Calculated properties

Crystal; Space group; Theory; Remark; Magnetic moment per formula unit [μB]
cubic MnCo4In; F-43m, no. 216; r²SCAN; -; 10.79
rhombohedral KNdSe2; R-3m, no. 166; MS1; not the ground state; 3.0
orthorhombic Be3CuO4; Amm2, no. 38; GGA-PBE; another spin order may be lower; 0.99
orthorhombic MnFe5PtCo; Amm2, no. 38; PBEsol+SOC; another spin order may be lower; 17.80